Formula, Symmetry, Case, Theory, Remark, Result
Hf3SiN, Cmcm, -, r2SCAN meta-GGA, -, density of states within about 0.2 eV of the Fermi level 0.373 states/eV per atom
Ba2WMoO6, Fm-3m, at 10 GPa, DFT (PBEsol), -, density of states within about 0.2 eV of the Fermi level 0.372 states/eV per atom
Pd2AuZn3, #123, -, OFR2, -, density of states within about 0.2 eV of the Fermi level 0.273 states/eV per atom
Y2Au4In3, P-3m1, -, BLYP, -, density of states within about 0.2 eV of the Fermi level 0.370 states/eV per atom
Ag5Cu4(010) surface, #69, slab thickness = 8.1 Å, r2SCAN meta-GGA, -, density of states within about 0.2 eV of the Fermi level 0.338 states/eV per atom
FeCo4Si, C2/m, on the lattice of FeCo4Ga, r2SCAN meta-GGA, -, density of states within about 0.2 eV of the Fermi level 0.726 states/eV per atom; spin polarisation near the Fermi level -53.92 %; largest spin moment on one atom 2.933 μB
MoNi5Al4, #123, +1% equibiaxial strain in (001), HSE06 hybrid DFT, -, density of states within about 0.2 eV of the Fermi level 0.368 states/eV per atom
In3BN2P2, #156, -, vdW-DF-cx, -, density of states within about 0.2 eV of the Fermi level 0.103 states/eV per atom
In6GaBi2, #12, -, r²SCAN+D4+SOC, -, density of states within about 0.2 eV of the Fermi level 0.439 states/eV per atom
LaAuAl, #189, in the unit cell of LaNiAl, r2SCAN meta-GGA, doubtful, density of states within about 0.2 eV of the Fermi level 0.317 states/eV per atom
Fe2CoPtNi2, #99, -, DFT-LDA, -, density of states within about 0.2 eV of the Fermi level 1.077 states/eV per atom; spin polarisation near the Fermi level -43.39 %; shear modulus (Hill average) 104.0 GPa; Young's modulus (Hill average) 273.5 GPa; elastic constant C11 438.2 GPa; elastic constant C12 119.8 GPa
TiRhCo2, #139, at p = 4.5 GPa, HSE06 hybrid DFT, -, density of states within about 0.2 eV of the Fermi level 0.656 states/eV per atom; mean Fermi velocity 3.455 10⁵ m/s
MoRhCo, P21/m, -, r2SCAN meta-GGA, -, density of states within about 0.2 eV of the Fermi level 0.938 states/eV per atom
Zr3AlN, #63, -, DFT-LDA, -, density of states within about 0.2 eV of the Fermi level 0.639 states/eV per atom
FeMnS3, #11, -, mBEEF, -, density of states within about 0.2 eV of the Fermi level 0.431 states/eV per atom; spin polarisation near the Fermi level -50.02 %; largest spin moment on one atom 2.741 μB
Ag3Cl5, #12, uniaxially strained by +2% along [010], r2SCAN meta-GGA, -, "density of states within about 0.2 eV of the Fermi level 0.292 states/eV per atom; energy relative to the unstrained cell 0.445 meV/atom; uniaxial stress, positive in tension 0.483 GPa"
HfZrTa2NbC5, #44, +3% equibiaxial strain in (001), r2SCAN meta-GGA, -, "density of states within about 0.2 eV of the Fermi level 0.300 states/eV per atom; energy relative to the unstrained cell 39.26 meV/atom; mean in-plane stress, positive in tension 16.98 GPa"
Ba2Mg2ScBi4, #12, -, DFT-LDA, -, density of states within about 0.2 eV of the Fermi level 0.250 states/eV per atom
CdYAl4, #71, -, rVV10, -, density of states within about 0.2 eV of the Fermi level 0.328 states/eV per atom
Sc3GaO, -, "(110) film, ~13 Å thick, indexed on the ordered crystal's axes, outermost Sc replaced by Bi", BEEF-vdW, -, density of states within about 0.2 eV of the Fermi level 0.458 states/eV per atom
HfZrPd2Cu2Al2, P-4m2, -, rev-vdW-DF2, -, density of states within about 0.2 eV of the Fermi level 0.417 states/eV per atom
V2MoGe6, #21, -, r2SCAN meta-GGA, -, density of states within about 0.2 eV of the Fermi level 0.480 states/eV per atom
Ga3AlN2As2, Pm, "+2% biaxial strain in the (001) plane, other dimensions held", vdW-DF-cx, -, density of states within about 0.2 eV of the Fermi level 0.029 states/eV per atom
Si3CSn2, #44, +1.5% equibiaxial strain in (100), HSE06 hybrid DFT, -, "density of states within about 0.2 eV of the Fermi level 0.087 states/eV per atom; energy relative to the unstrained cell 5.446 meV/atom; mean in-plane stress, positive in tension 2.778 GPa"